Sc$_{4}$Pt$_{3}$ (space group R$\bar{3}$m, #166)
functional: DFT (r2SCAN)
(ρλ)_max (worst transport axis): 23.4 ×10⁻¹⁶ Ω m²